Computed values

When C15 Cr2Nb (space group Fd-3m, no. 227) is calculated with HSE06+D3, the unit cell volume (Z = 8) is 312.7 Å³.
When Ni4B2P (space group Pnma, no. 62) is calculated with DFT (LDA), the unit cell volume (28 atoms) is 248.6 Å³.
When Al2VTa (space group P4/mmm, no. 123) is calculated with DFT-HSE06, the unit cell volume is 61.35 Å³ and the number of atoms in the cell is 4.
We ran DFT-r2SCAN on AlWO3 (space group R-3) and found that its unit cell volume (hexagonal axes, 30 atoms) is 288.9 Å³ and its volume per atom is 9.630 Å³.
We ran DFT-r2SCAN on ZnRu5Nb4 (space group P4/mmm, no. 123) and found that its unit cell volume (10 atoms) is 153.2 Å³.
We ran DFT-PBEsol on CoMn7 (space group R-3m, no. 166) and found that its unit cell volume (hexagonal axes) is 260.1 Å³ and its number of formula units Z is 3.
We ran DFT-r2SCAN on Ag4SiO4 (space group P42/n) and found that its unit cell volume is 261.7 Å³ and its number of formula units Z is 2.
We ran r2SCAN+rVV10 on HfZrC2 (space group P4/mmm) and found that its unit cell volume is 50.84 Å³ and its number of atoms in the cell is 4.
We ran DFT-r2SCAN on AuNa4Cl3 (space group Pm-3m, no. 221) and found that its unit cell volume (Z = 1) is 186.7 Å³.
We ran DFT-r2SCAN on BaPtRuO6 (space group P312) and found that its unit cell volume is 135.8 Å³ and its number of atoms in the cell is 9.
We ran DFT-r2SCAN on ScAsSe (space group Pnma, no. 62) and found that its unit cell volume is 237.6 Å³, its number of formula units Z is 4 and its volume per atom is 19.80 Å³.
When Mg3B20 (space group R3m, no. 160) is calculated with DFT-r2SCAN, the unit cell volume (hexagonal axes, 69 atoms) is 593.4 Å³.
We ran DFT-r2SCAN on Nb2MoO6 (space group P42nm) and found that its unit cell volume is 211.3 Å³ and its number of formula units Z is 2.
We ran DFT-PBEsol on PtCs3O4 (space group I4/mmm, no. 139) and found that its unit cell volume is 348.5 Å³ and its number of atoms in the cell is 16.
When MoNa3O5 (space group P4/nmm, no. 129) is calculated with r2SCAN+U, the unit cell volume is 272.7 Å³, the number of atoms in the cell is 18 and the volume per atom is 15.15 Å³.
We ran PBE+D3(BJ) on InScSe2Te (space group R3m, no. 160) and found that its unit cell volume (hexagonal axes) is 393.9 Å³ and its number of formula units Z is 3.
We ran DFT-PBEsol on Sn2V2TaC2 (space group P-3m1, no. 164) and found that its unit cell volume (7 atoms) is 99.75 Å³.
We ran PET-MAD-S 1.6 (machine-learned potential) on B3Al3N5P (space group P3m1) and found that its unit cell volume (Z = 1) is 112.3 Å³.
We ran MACE-MPA-0 (machine-learned potential) on NiPtGe2 (space group P21/m, no. 11) and found that its unit cell volume (8 atoms) is 123.3 Å³.
We ran PBE+D3(BJ) on ordered NbBr2.5Cl1.5 (space group Cm, no. 8) and found that its unit cell volume is 546.2 Å³, its number of atoms in the cell is 20 and its volume per atom is 27.31 Å³.
We ran Stillinger-Weber (force field) on ordered Cd0.5Zn0.5Se0.5Te0.5 (space group Pm, no. 6) and found that its unit cell volume is 224.2 Å³ and its number of atoms in the cell is 8.
When AlW2C (space group P-6m2, no. 187) is calculated with DFT-r2SCAN, the unit cell volume is 52.32 Å³, the number of atoms in the cell is 4 and the volume per atom is 13.08 Å³.
We ran GFN1-xTB (tight binding) on Al3P2As (space group Imm2, no. 44) and found that its unit cell volume (Z = 2) is 257.1 Å³.
When AgMgSr (space group P4/nmm, no. 129) is calculated with PET-OMAD-S (machine-learned potential), the unit cell volume (6 atoms) is 164.9 Å³ and the volume per atom is 27.48 Å³.
We ran r2SCAN+rVV10 on cotunnite-type calcium hydride (space group Pnma, no. 62) and found that its unit cell volume is 140.0 Å³ and its number of atoms in the cell is 12.
When VMoB2 (space group Amm2) is calculated with SevenNet-0 (machine-learned potential), the unit cell volume (Z = 2) is 78.42 Å³.
We ran PET-OMat-S (machine-learned potential) on Ti3TaN4 (space group P-3m1, no. 164) and found that its unit cell volume (Z = 1) is 81.62 Å³.
We ran DFT-PBEsol on InBiBa4O8 (space group Cmmm, no. 65) and found that its unit cell volume is 475.7 Å³ and its number of formula units Z is 2.
We ran DFT-r2SCAN on Co2Hf3Sc2 (space group P-1, no. 2) and found that its unit cell volume is 133.5 Å³ and its number of formula units Z is 1.
When Zr3GeO8 (space group I-42m) is calculated with rigid-ion Morse (force field), the unit cell volume (24 atoms) is 265.9 Å³ and the volume per atom is 11.08 Å³.
We ran DFT-r2SCAN on RhRbCs2O6 (space group Fm-3m, no. 225) and found that its unit cell volume is 766.2 Å³, its number of formula units Z is 4 and its volume per atom is 19.15 Å³.
When InVRu2 (space group Fm-3m, no. 225) is calculated with r2SCAN+rVV10, the unit cell volume is 234.7 Å³, the number of formula units Z is 4 and the volume per atom is 14.67 Å³.